Task: estimate the r2SCAN meta-GGA result for cubic Sc₂O₃.
Answer: unit cell volume 951.5 Å³ and number of formula units Z 16